DFT results

AuInS2 (R-3m), at 300 K by DFT-r2SCAN → median velocity of phonons carrying heat along the worst-conducting direction 1.4 km/s, median relaxation time τ of the heat carriers in the most thermally resistive direction 54 ps
monoclinic Li₂Pd₃Ag₄ (C2/m) by DFT-r2SCAN → V_zz(Li) 0.06 ×10²¹ V/m², asymmetry parameter η of the Li EFG tensor 0.40, magnitude of e²qQ/h at the Li site 0.056 MHz, highest ν_NQR(Li) 0.029 MHz
monoclinic YMn₉Fe₃ (C2/m) by DFT-r2SCAN → ω_p 2.28 eV, root mean square (RMS) electron velocity on the Fermi surface 2.18 ×10⁵ m/s, resistivity–mean free path product (ρλ) 22.7 ×10⁻¹⁶ Ω m², lowest plasma frequency ω_p 1.93 eV, maximum plasma frequency 2.79 eV, resistivity × MFP along the best axis 16.0 ×10⁻¹⁶ Ω m²
interface of ZnTe with AlSb₀.₈₁₂₅As₀.₁₈₇₅, coherently strained to (110)-oriented GaSb by HSE06+SOC (remark: this method failed a lab check: barrier for electrons) → conduction band offset ΔE_c (positive if lower in the first layer) -0.130 eV
GaMo4S8 (F-43m) by DFT (LDA) → theoretical band-gap energy 0.0 eV
GaAl3BP5 (R3m) by DFT-PBEsol → min. optical phonon freq. at Γ (imag. as negative) 65.06 1/cm
monoclinic Cs₆I₂Br₃ (C2/m) by r2SCAN+rVV10 → V_zz(I) 1.09 ×10²¹ V/m², asymmetry parameter η of the I EFG tensor 0.03, magnitude of e²qQ/h at the I site 18.1 MHz, highest ν_NQR(I) 5.43 MHz
Co3OF5 (Cm) by r2SCAN+U → electron DOS mass m_de 15 mₑ, effective density of states at the conduction band edge at 300 K 1.4e+21 cm^-3, energy distance to the next-lowest conduction band with the same spin orientation 0.17 eV, energy of the opposite-spin conduction band minimum above the CBM 2.19 eV, m_h 18 mₑ, valence band DOS mass 10 mₑ